DFT results

Ba3PbZrS6 in R-3c / r2SCAN meta-GGA / magnetic moment 0.00 μB/formula unit
Mg6CdV2O12 in I4_1/amd / r2SCAN+U / magnetic moment 0.00 μB/formula unit
YZr2Sn in Fm-3m / r2SCAN meta-GGA (remark: the magnetic order is undecided) / magnetic moment 0.00 μB/formula unit
barium monoferrite (BaFe2S4) in I4/m / TASK / magnetic moment 0.00 μB/formula unit
MnFeB2 in Amm2 / r2SCAN meta-GGA / magnetic moment 4.42 μB/formula unit
K2CdGeSe2S2 in Fmm2 / r2SCANh / magnetic moment 0.00 μB/formula unit
CaGe4O9 in P321 / r2SCAN meta-GGA / magnetic moment 0.00 μB/formula unit
Fe2CoPt3Ni2 in R3m / r2SCAN meta-GGA (remark: another spin order may be lower) / magnetic moment 10.15 μB/formula unit